First-principles data

With r2SCAN meta-GGA, we obtain for CaLaPd4In2 (space group P-6m2) an absolute value of eQV_zz/h at the lanthanum nucleus of 40.8 MHz, a highest pure quadrupole resonance frequency of lanthanum of 8.74 MHz, a Vzz(In) of 18.7 ×10²¹ V/m², an In-site field-gradient asymmetry parameter of 0.00, an absolute value of eQV_zz/h at the indium nucleus of 348 MHz and a highest pure quadrupole resonance frequency of indium of 58.0 MHz.
With r2SCAN+rVV10, we obtain for triclinic CsKGeTe₃ (space group P1̄, #2) an absolute value of eQV_zz/h at the potassium nucleus of 0.635 MHz, a highest pure quadrupole resonance frequency of potassium of 0.356 MHz, a Vzz(Ge) of 6.63 ×10²¹ V/m², a Ge-site field-gradient asymmetry parameter of 0.99, an absolute value of eQV_zz/h at the germanium nucleus of 31.4 MHz and a highest pure quadrupole resonance frequency of germanium of 4.80 MHz.
With r2SCAN meta-GGA, we obtain for monoclinic Pt₈Al₂Ge (space group C2/m, #12) an absolute value of eQV_zz/h at the germanium nucleus of 8.87 MHz and a highest pure quadrupole resonance frequency of germanium of 1.48 MHz.
With r2SCAN+rVV10, we obtain for orthorhombic K₂NiTe₂ (space group Immm, #71) an absolute value of eQV_zz/h at the nickel nucleus of 46.4 MHz, a highest pure quadrupole resonance frequency of nickel of 23.2 MHz, a Vzz(Te) of -22.5 ×10²¹ V/m² and a Te-site field-gradient asymmetry parameter of 0.00.
Calculations on rhombohedral Ca₂LaCu₂Ge₂ (space group R3̄m, #166) with r2SCAN+rVV10 yield an absolute value of eQV_zz/h at the lanthanum nucleus of 12.5 MHz, a highest pure quadrupole resonance frequency of lanthanum of 2.69 MHz, a Vzz(Cu) of 8.06 ×10²¹ V/m², a Cu-site field-gradient asymmetry parameter of 0.00, an absolute value of eQV_zz/h at the copper nucleus of 42.9 MHz and a highest pure quadrupole resonance frequency of copper of 21.4 MHz.
With r2SCAN meta-GGA, we obtain for tetragonal Pd₂MnGa (space group I4/mmm, #139) an absolute value of eQV_zz/h at the manganese nucleus of 2.90 MHz, a highest pure quadrupole resonance frequency of manganese of 0.871 MHz, a Vzz(Ga) of 0.60 ×10²¹ V/m², an absolute value of eQV_zz/h at the gallium nucleus of 2.46 MHz and a highest pure quadrupole resonance frequency of gallium of 1.23 MHz.
Calculations on orthorhombic LaVSb₃ (space group Pbcm, #57) with r2SCAN+rVV10 yield an absolute value of eQV_zz/h at the vanadium nucleus of 1.11 MHz and a highest pure quadrupole resonance frequency of vanadium of 0.218 MHz.
With r2SCAN meta-GGA, we obtain for LaGaSn2 (space group P4/mmm) an absolute value of eQV_zz/h at the gallium nucleus of 25.5 MHz, a highest pure quadrupole resonance frequency of gallium of 12.8 MHz, a Vzz(Sn) of 15.9 ×10²¹ V/m² and a Sn-site field-gradient asymmetry parameter of 0.62.
With r2SCAN+rVV10, we obtain for monoclinic RbScGeSe₃ (space group P2₁/m, #11) an absolute value of eQV_zz/h at the scandium nucleus of 1.54 MHz, a highest pure quadrupole resonance frequency of scandium of 0.318 MHz, a Vzz(Ge) of -7.79 ×10²¹ V/m², a Ge-site field-gradient asymmetry parameter of 0.35, an absolute value of eQV_zz/h at the germanium nucleus of 36.9 MHz and a highest pure quadrupole resonance frequency of germanium of 6.09 MHz.
With r2SCAN+rVV10, we obtain for rhombohedral BiAs₃ (space group R3̄m, #166) an absolute value of eQV_zz/h at the arsenic nucleus of 57.9 MHz and a highest pure quadrupole resonance frequency of arsenic of 32.9 MHz.
With r2SCAN+U, we obtain for Mn2(SO4)(OH)2 (space group C2/c) an absolute value of eQV_zz/h at the hydrogen nucleus of 0.275 MHz, a highest pure quadrupole resonance frequency of hydrogen of 0.208 MHz, a Vzz(S) of -0.90 ×10²¹ V/m², a S-site field-gradient asymmetry parameter of 0.66, an absolute value of eQV_zz/h at the sulfur nucleus of 1.51 MHz and a highest pure quadrupole resonance frequency of sulfur of 0.807 MHz.